the junction between InAlP (In fraction 0.5625) and AlAsP (P fraction 0.1875) grown on In₀.₅₆₂₅Al₀.₄₃₇₅P(001) was studied in HSE06+SOC, where its hole barrier from the first layer into the second equals -0.134 eV, its theoretical first layer's gap equals 2.185 eV and its theoretical second layer's gap equals 1.883 eV.

Within r²SCAN, kesterite Cu₂ZnSiSe₄ is found to have a powder d of 29.5 pm/V, a largest d with pump and harmonic polarised alike of 40.3 pm/V and a Miller ratio of 0.074 pm/V.

Within r²SCAN, monoclinic La₂NiGe₂ (C2/m, monoclinic) is found to have a shear modulus of 31.8 GPa, a Young's modulus of 82.6 GPa, a Poisson ratio of 0.30, a density of 6.97 g/cm³, a hydrostatic bulk modulus of 66.8 GPa and a universal anisotropy index of 0.67.

Ba6SrCa8 (R-3) was studied in r²SCAN (remark: metallic, and in good metals electrons carry most of the heat), where its bulk over shear modulus equals 2.45, its longitudinal sound speed equals 2.64 km/s, its transverse sound speed equals 1.36 km/s, its mean sound speed equals 1.52 km/s, its Debye temperature equals 121 K and its minimum lattice thermal conductivity equals 0.21 W/(m K).